Simulation summary

Within DFT-r2SCAN, tetragonal ZnNi4Co in P4/mmm is found to have a real relative permittivity (n² − k²) at 633 nm of -12 and an imaginary permittivity ε″ at 633 nm of 19. orthorhombic ZnIrY in Pnma was studied in DFT-r2SCAN, where its real relative permittivity (n² − k²) at 633 nm equals 1.6 and its imaginary permittivity ε″ at 633 nm equals 25. tetragonal SnCu4Ca2Ge3 in P-4m2 was studied in DFT-r2SCAN, where its real relative permittivity (n² − k²) at 633 nm equals -8.1 and its imaginary permittivity ε″ at 633 nm equals 8.4. Within DFT-r2SCAN, tetragonal Al9Pt2Y in I41/amd is found to have a real relative permittivity (n² − k²) at 633 nm of -8.5 and an imaginary permittivity ε″ at 633 nm of 32. orthorhombic Pt5IrRh6 in Immm was studied in DFT-r2SCAN, where its real relative permittivity (n² − k²) at 633 nm equals -31 and its imaginary permittivity ε″ at 633 nm equals 28. Within DFT-r2SCAN, tetragonal SnZnAg2 in P4/mmm is found to have a real relative permittivity (n² − k²) at 633 nm of -15 and an imaginary permittivity ε″ at 633 nm of 15. Within DFT-r2SCAN, tetragonal In3CrTi4 in P4/mmm is found to have a real relative permittivity (n² − k²) at 633 nm of 4.4 and an imaginary permittivity ε″ at 633 nm of 21. Within DFT-r2SCAN, La2Cu3Ag in Fmmm is found to have a real relative permittivity (n² − k²) at 633 nm of -11 and an imaginary permittivity ε″ at 633 nm of 6.6. Mg14GaSi in Amm2 was studied in DFT-r2SCAN, where its real relative permittivity (n² − k²) at 633 nm equals -32 and its imaginary permittivity ε″ at 633 nm equals 16. Within DFT-r2SCAN, tetragonal Ir3Zr2Ca in P4/mmm is found to have a real relative permittivity (n² − k²) at 633 nm of -3.5 and an imaginary permittivity ε″ at 633 nm of 13. Within DFT-r2SCAN, orthorhombic W2Nb3B6 in Cmmm is found to have a real relative permittivity (n² − k²) at 633 nm of -3.8 and an imaginary permittivity ε″ at 633 nm of 16. Within DFT-r2SCAN, UAl3C3 in P63/mmc is found to have a real relative permittivity (n² − k²) at 633 nm of 10 and an imaginary permittivity ε″ at 633 nm of 7.4.